First-principles data

Formula, Symmetry, System, measured, Functional, Result
marcasite-type OsTe2, -, "point defect H_i, in the growth that favours it most", -, r2SCAN with HSE06 band edges, formation energy ΔEf with the Fermi level at the center of the bandgap 1.43 eV
RbSrUO4, I4mm, -, -, r2SCAN+U, electron effective mass in the ab plane 2.4 m_e
Pd5AuZn6, Cmmm, -, -, r²SCAN, Pd 4d contribution to N(EF) in states per eV per Pd atom 0.13; Au 5d contribution to N(EF) in states per eV per Au atom 0.053; Zn 3d contribution to N(EF) in states per eV per Zn atom 0.006
ZnInGaHfN4, Pm, -, -, GGA-PBEsol, electron effective mass m* 0.16 m_e
ZnO, R3m, -, "ZnO (phase not stated): band gap = 3.4 eV (bulk, experimental value)", r2SCAN+D3(BJ)-ATM, computed largest energy gap near the Fermi level 1.187 eV; computed energy gap between occupied and unoccupied states 1.187 eV
LuCu4In, F-43m, -, -, r²SCAN, compression modulus 123 GPa
CePd2Si2, I4/mmm, -, -, r²SCAN, shear modulus G 60.0 GPa; elastic modulus 155 GPa; transverse contraction ratio 0.30; density ρ 7.66 g/cm³; K 125 GPa; A^U 0.27
ScHfPt2, Cmcm, -, -, r²SCAN, Hf–Pt nearest-neighbor distance 2.68 Å; Sc–Pt nearest-neighbor distance 2.75 Å
Mg2PtSn, P4/mmm, -, -, r²SCAN, average volume per atom 19.2 Å³/atom
Ni3Si2, P-3m1, -, Ni3Si2 (Cmc21): formation enthalpy = -232.3 kJ/mol (298 K), r²SCAN, formation energy -0.38 eV/atom
TmPt3, Pm-3m, -, -, r²SCAN, compression modulus 199 GPa
Ba5Ge2Br2, Cmce, -, -, r2SCAN+rVV10, effective mass of electrons along the crystallographic c axis 0.21 m_e; b-axis electron effective mass 0.22 m_e; electron m* (∥ a) 0.37 m_e